Computed values

MnH2Br4 [P-1, No. 2] was studied in r2SCAN+U+rVV10, where its nearest neighbours (H–Br) equals 1.47 Å and its nearest neighbours (Mn–Br) equals 2.65 Å.
La2CoSnO6 [C2/m, No. 12] was studied in r2SCAN+U, where its nearest neighbours (Sn–O) equals 2.05 Å, its nearest neighbours (Co–O) equals 2.07 Å and its nearest neighbours (La–O) equals 2.36 Å.
Within r²SCAN, ZrTa2Ga [Cmcm, No. 63] is found to have a nearest neighbours (Ta–Ga) of 2.77 Å, a nearest neighbours (Ta–Ta) of 2.78 Å and a nearest neighbours (Zr–Ga) of 2.85 Å.
Within r²SCAN, CaCu4Al [Cmmm, No. 65] is found to have a nearest neighbours (Cu–Al) of 2.50 Å, a nearest neighbours (Cu–Cu) of 2.52 Å and a nearest neighbours (Ca–Cu) of 2.94 Å.
Ag4Au4Al [I4/mmm, No. 139] was studied in r²SCAN, where its nearest neighbours (Au–Al) equals 2.78 Å and its nearest neighbours (Ag–Ag) equals 2.83 Å.
TlAg(SO4)2 [C2/m] was studied in r²SCAN, where its nearest neighbours (S–O) equals 1.44 Å, its nearest neighbours (Tl–O) equals 2.24 Å and its nearest neighbours (Ag–O) equals 2.39 Å.
Tl2ErYSe4 [P2/m, No. 10] was studied in r2SCAN+rVV10, where its nearest neighbours (Er–Se) equals 2.84 Å, its nearest neighbours (Y–Se) equals 2.86 Å and its nearest neighbours (Tl–Se) equals 3.28 Å.
Within r²SCAN, K3Ca2NpO6 [C2/m, No. 12] is found to have a nearest neighbours (Np–O) of 2.17 Å, a nearest neighbours (Ca–O) of 2.39 Å and a nearest neighbours (K–O) of 2.71 Å.
Within r2SCAN+U, CoCrTeO6 [P-31c] is found to have a nearest neighbours (Cr–O) of 1.92 Å, a nearest neighbours (Te–O) of 1.93 Å and a nearest neighbours (Co–O) of 2.12 Å.
YbB6 [Pm-3m, No. 221] was studied in r²SCAN, where its nearest neighbours (B–B) equals 1.65 Å and its nearest neighbours (Yb–B) equals 3.02 Å.
Within r²SCAN, Ca2MnNi3Ge4 [P-4m2, No. 115] is found to have a nearest neighbours (Ni–Ge) of 2.38 Å, a nearest neighbours (Mn–Ge) of 2.48 Å and a nearest neighbours (Ca–Ge) of 3.10 Å.
V2WSe2S4 [P3m1] was studied in r2SCAN+rVV10, where its nearest neighbours (V–S) equals 2.37 Å and its nearest neighbours (W–Se) equals 2.52 Å.